With PBEsol, we obtain for Ta10Si6C [P-31m] a unit cell volume (17 atoms) of 253.3 Å³.

Calculations on CoSn-type FeSn with SevenNet-l3i5 (machine-learned potential) (remark: not the ground state) yield a unit cell volume of 108.2 Å³ and a number of atoms in the cell of 6.